Calculated properties

## Mn-Pd-Zn compound Mn<sub>2</sub>Pd<sub>5</sub>Zn in Pbam, no. 55
phonons alone in PBEsol, with the spins held in order, at 300 K results
mean free path of conduction electrons at 300 K limited by lattice vibrations alone: 42.6 nm
intrinsic (phonon-limited) resistivity ρ at 300 K: 5.15 μΩ-cm